Calculated properties

With MACE-MPA-0+D3(BJ) (machine-learned potential), we obtain for AlGaIn₂Te₄ in #156 a cell volume of 260.8 Å³ and a number of formula units Z of 1.